DFT results

At the r²SCAN level, Ca4IrPd (C2/c) shows a reflectance (450 nm) of 40 %, a reflectance (550 nm) of 49 %, a reflectance (633 nm) of 52 % and a reflectance (650 nm) of 52 %.
According to r2SCAN with HSE06 band edges, the v_Ca defect in orthorhombic Ca2HfO4 (Pbam) has a transition level above valence band (+2/+1) of 0.57 eV, a transition level below conduction band (+2/+1) of 4.89 eV, a transition level above valence band (-1/-2) of 1.25 eV and a transition level below conduction band (-1/-2) of 4.22 eV.